Simulation summary

Crystal & Space group & Case & Functional & Remark & Result \\
\hline
Li$_{2}$CrF$_{6}$ & #14 & - & hybrid DFT (HSE06) & - & computed band gap 3.15 eV \\
ζ-Cu$_{10}$Sn$_{3}$ & #176 & 119Sn Mössbauer spectroscopy & DFT (r2SCAN) & - & tin isomer shift referenced to SnO$_{2}$ or CaSnO$_{3}$ 1.53 mm/s; quadrupole splitting (QS) at the Sn site -0.72 mm/s; V$_{zz}$(Sn) 8.64 ×10²¹ V/m²; Sn-site field-gradient asymmetry parameter 0.03 \\
wurtzite InP & P63mc & Sn on In's site, in the growth that favours it most & r²SCAN+rVV10 with HSE06 band edges & - & formation energy (charge +1, Fermi level at VBM) -0.70 eV; formation energy (charge 0, Fermi level at VBM) 0.77 eV; formation energy (charge -1, Fermi level at VBM) 2.86 eV \\
rock-salt NbC & #225 & Cr replacing Nb, 1 out of 16 & hybrid DFT (HSE06) & - & density of states within about 0.4 eV of the Fermi energy 0.299 states/eV per atom; spin polarization ratio near the Fermi energy 0.22 %; maximum local spin moment 2.552 μ_B \\
SrLa2ThN4 & Fmm2 & - & DFT (r2SCAN) & - & electron mass parallel to the c-axis 0.81 m_e; electron m* (∥ a) 0.82 m_e; electron effective mass along the b axis 1.4 m_e \\
Li$_{4}$MnIrO$_{6}$ & #5 & - & r²SCAN+U & - & AFM ordering temperature (T$_{N}$) 52 K; mean-field estimate of the ordering temperature 107 K; Curie-Weiss temperature θ$_{CW}$ -6.0 K; magnon energy bandwidth 61 meV; maximum magnon velocity v$_{max}$ 5.4 km/s; velocity of the slowest spin waves 2.3 km/s \\
Y3Ga5O12 & Ia-3d & Y vacancy & r²SCAN with HSE06 band edges & further charges may be stable & ZPL (e⁻ capture at q = -2) 2.96 eV; Franck–Condon relaxation energy on electron trapping by the -2 charge state 1.24 eV; average phonon energy for electron capture in charge state -2 51 meV; lower-bound Huang-Rhys factor for capture of an electron by the defect with charge -2 24.4; classical electron capture barrier ΔE$_{b}$ (initial charge -2) 0.60 eV; PL peak position for radiative electron capture by the -2 charge state 1.73 eV \\
NaGeSbO$_{5}$ & #15 & - & DFT (r2SCAN) & - & rms vibrational amplitude of Sb in the a direction at 298 K 0.061 Å; rms vibrational amplitude of Sb in the b direction at 298 K 0.058 Å; u$_{rms}$ of Sb along c at 298 K 0.056 Å; rms vibrational amplitude of O in the a direction at 298 K 0.084 Å; rms vibrational amplitude of O in the b direction at 298 K 0.084 Å; u$_{rms}$ of O along c at 298 K 0.090 Å \\